monoclinic AgGe₂As₃ (Cc)
functional: r2SCAN + spin-orbit coupling
remark: The undoped crystal's own electrons and holes change the coefficient by 10 μV/K or more up to 10²⁰ per cm³ at 300 K, up to 10²⁰ at 600 K and up to 10²¹ at 900 K, and the second set's often at heavier doping and lower temperature too. Those values, of which some even have their sign reversed, hang on the overlap, and on giving electrons and holes the same relaxation time. r2SCAN can close a real gap. HSE06 gives these bands no gap
intrinsic carrier density at 300 K: 9e+19 per cm³
intrinsic carrier density at 600 K: 1.2e+20 per cm³
intrinsic carrier density at 900 K: 1.7e+20 per cm³